crystal; symmetry; functional; result; experiment
IrBr3; C2/m, No. 12; r2SCAN+rVV10; "isochoric heat capacity (50 K) 34.4 J/(mol K); isochoric heat capacity (100 K) 68.0 J/(mol K); isochoric heat capacity (200 K) 89.6 J/(mol K); isochoric heat capacity (298 K) 94.8 J/(mol K); isochoric heat capacity (600 K) 98.4 J/(mol K); isochoric heat capacity (1000 K) 99.2 J/(mol K)"; heat capacity = 105.5 J/(mol K) (298.15 K)
Sr3Ca2Al5Sn; P-6m2, No. 187; r2SCAN meta-GGA; "energy above hull 61 meV/atom; cohesive energy 3.19 eV/atom; states at Fermi level 0.37 per eV per atom; unenhanced Sommerfeld coefficient 9.6 mJ/(mol K²); density 3.26 g/cm³; formation energy with spin-orbit coupling -0.392 eV/atom"; -